Computed values

With r2SCAN, we obtain for Ru₅Al₄Sn (P4/mmm) a volume-normalised absorption cross-section of a small spherical particle in water over 400–700 nm of 18 μm²/μm³ and a volume-normalised absorption cross-section of a small spherical particle in water over 700–1350 nm of 12 μm²/μm³. Calculations on Y₃MgN (R-3c) with r2SCAN yield a volume-normalised absorption cross-section of a small spherical particle in water over 400–700 nm of 17 μm²/μm³ and a volume-normalised absorption cross-section of a small spherical particle in water over 700–1350 nm of 6.9 μm²/μm³. With r2SCAN, we obtain for La2Au4Al3Si (P-4m2) a volume-normalised absorption cross-section of a small spherical particle in water over 400–700 nm of 19 μm²/μm³ and a volume-normalised absorption cross-section of a small spherical particle in water over 700–1350 nm of 7.0 μm²/μm³. With r2SCAN, we obtain for Ba₃Ni₇B₂ (R-3m) a volume-normalised absorption cross-section of a small spherical particle in water over 400–700 nm of 15 μm²/μm³ and a volume-normalised absorption cross-section of a small spherical particle in water over 700–1350 nm of 5.7 μm²/μm³. Calculations on Y₆NiS₅ (C2/m) with r2SCAN yield a volume-normalised absorption cross-section of a small spherical particle in water over 400–700 nm of 28 μm²/μm³ and a volume-normalised absorption cross-section of a small spherical particle in water over 700–1350 nm of 9.0 μm²/μm³. Calculations on V₆RhAu (Pm-3) with r2SCAN yield a volume-normalised absorption cross-section of a small spherical particle in water over 400–700 nm of 11 μm²/μm³ and a volume-normalised absorption cross-section of a small spherical particle in water over 700–1350 nm of 2.7 μm²/μm³. With r2SCAN, we obtain for YSc₃Fe (Pm-3m) a volume-normalised absorption cross-section of a small spherical particle in water over 400–700 nm of 15 μm²/μm³ and a volume-normalised absorption cross-section of a small spherical particle in water over 700–1350 nm of 6.8 μm²/μm³. With r2SCAN, we obtain for Ta₄Ir₅Zn (P4/mmm) a volume-normalised absorption cross-section of a small spherical particle in water over 400–700 nm of 9.7 μm²/μm³ and a volume-normalised absorption cross-section of a small spherical particle in water over 700–1350 nm of 7.7 μm²/μm³. Calculations on Pr3Zn11 (Immm) with r2SCAN yield a volume-normalised absorption cross-section of a small spherical particle in water over 400–700 nm of 14 μm²/μm³ and a volume-normalised absorption cross-section of a small spherical particle in water over 700–1350 nm of 4.5 μm²/μm³. With r2SCAN, we obtain for TaWMoCr (F-43m) a volume-normalised absorption cross-section of a small spherical particle in water over 400–700 nm of 9.3 μm²/μm³ and a volume-normalised absorption cross-section of a small spherical particle in water over 700–1350 nm of 4.4 μm²/μm³. With r2SCAN, we obtain for Zr₅S₈ (C2/m) a volume-normalised absorption cross-section of a small spherical particle in water over 400–700 nm of 12 μm²/μm³ and a volume-normalised absorption cross-section of a small spherical particle in water over 700–1350 nm of 13 μm²/μm³. Calculations on Mg5Pd3 (I4/mcm) with r2SCAN yield a volume-normalised absorption cross-section of a small spherical particle in water over 400–700 nm of 27 μm²/μm³ and a volume-normalised absorption cross-section of a small spherical particle in water over 700–1350 nm of 2.1 μm²/μm³. With r2SCAN, we obtain for Rh₂GeAs (P2₁/m) a volume-normalised absorption cross-section of a small spherical particle in water over 400–700 nm of 10 μm²/μm³ and a volume-normalised absorption cross-section of a small spherical particle in water over 700–1350 nm of 3.3 μm²/μm³. With r2SCAN, we obtain for Pd6Au5S (Immm) a volume-normalised absorption cross-section of a small spherical particle in water over 400–700 nm of 18 μm²/μm³ and a volume-normalised absorption cross-section of a small spherical particle in water over 700–1350 nm of 4.4 μm²/μm³. With r2SCAN, we obtain for Mg₃Pt₂Ag (P4/mmm) a volume-normalised absorption cross-section of a small spherical particle in water over 400–700 nm of 20 μm²/μm³ and a volume-normalised absorption cross-section of a small spherical particle in water over 700–1350 nm of 3.2 μm²/μm³. With r2SCAN, we obtain for ZrPdSi (Pnma) a volume-normalised absorption cross-section of a small spherical particle in water over 400–700 nm of 13 μm²/μm³ and a volume-normalised absorption cross-section of a small spherical particle in water over 700–1350 nm of 3.4 μm²/μm³. Calculations on Y₂Zr (I4/mmm) with r2SCAN yield a volume-normalised absorption cross-section of a small spherical particle in water over 400–700 nm of 20 μm²/μm³ and a volume-normalised absorption cross-section of a small spherical particle in water over 700–1350 nm of 5.6 μm²/μm³. Calculations on Pd₄AuSe₈ (F-43m) with r2SCAN yield a volume-normalised absorption cross-section of a small spherical particle in water over 400–700 nm of 16 μm²/μm³ and a volume-normalised absorption cross-section of a small spherical particle in water over 700–1350 nm of 4.6 μm²/μm³. Calculations on PdGe₂ (Cmce) with r2SCAN yield a volume-normalised absorption cross-section of a small spherical particle in water over 400–700 nm of 11 μm²/μm³ and a volume-normalised absorption cross-section of a small spherical particle in water over 700–1350 nm of 4.4 μm²/μm³. With r2SCAN, we obtain for SrIr₂Sn₂ (I4/mmm) a volume-normalised absorption cross-section of a small spherical particle in water over 400–700 nm of 21 μm²/μm³ and a volume-normalised absorption cross-section of a small spherical particle in water over 700–1350 nm of 7.8 μm²/μm³. With r2SCAN, we obtain for CrCo₅Al₄ (P4/mmm) a volume-normalised absorption cross-section of a small spherical particle in water over 400–700 nm of 12 μm²/μm³ and a volume-normalised absorption cross-section of a small spherical particle in water over 700–1350 nm of 5.5 μm²/μm³. With r2SCAN, we obtain for Hf₃ZrRh₂ (P4/mmm) a volume-normalised absorption cross-section of a small spherical particle in water over 400–700 nm of 19 μm²/μm³ and a volume-normalised absorption cross-section of a small spherical particle in water over 700–1350 nm of 4.2 μm²/μm³. Calculations on Sc₃MgGa₁₂ (P4/mmm) with r2SCAN yield a volume-normalised absorption cross-section of a small spherical particle in water over 400–700 nm of 8.6 μm²/μm³ and a volume-normalised absorption cross-section of a small spherical particle in water over 700–1350 nm of 2.8 μm²/μm³. With r2SCAN, we obtain for Ca₃Pd₂Zn₃ (Cmcm) a volume-normalised absorption cross-section of a small spherical particle in water over 400–700 nm of 30 μm²/μm³ and a volume-normalised absorption cross-section of a small spherical particle in water over 700–1350 nm of 5.0 μm²/μm³.